DFT results

Formula & Symmetry & Method & Remark & Result & measured \\
\hline
ordered Sr2Sb0.5As0.5 & No. 123 & DFT (r2SCAN) & - & volume 37.0 Å³ per atom & - \\
SnS & P63mc & hybrid DFT (HSE06) & - & theoretical band gap 0.25 eV & SnS (orthorhombic, Pnma): band gap = 1.08 eV \\
NbPd6Au & No. 123 & DFT (r2SCAN) & - & bulk modulus 189 GPa & - \\
AgBi2SbO6 & No. 146 & DFT (r2SCAN) & - & spontaneous polarisation 96.5 μC/cm²; switching barrier upper bound 126 meV/atom; polar well depth upper bound 8.8 meV/atom; ideal switching field upper bound 55.4 MV/cm; non-polar reference's energy above the crystal 8.8 meV/atom & - \\
HfGe & Cmcm & DFT (r2SCAN) & - & states at the Fermi level per eV per atom of its element (Hf 5d) 0.42; states at the Fermi level per eV per atom of its element (Ge 4s) 0.029; states at the Fermi level per eV per atom of its element (Ge 4p) 0.12 & - \\
Ag7Cu2Sn3 & No. 156 & DFT (PBEsol) & - & energy of formation 0.14 eV per atom & - \\
fcc Pt(100)/cubic YSb(100) stack & - & r2SCAN+rVV10 & - & work of separation 3.25 J/m²; shortest distance across 2.63 Å; contact potential 1.75 eV & - \\
Ba3Np2O7 & I4/mmm & DFT (r2SCAN) & the magnetic order is undecided & largest atomic moment 2.57 μB; magnetisation 0.00 T & - \\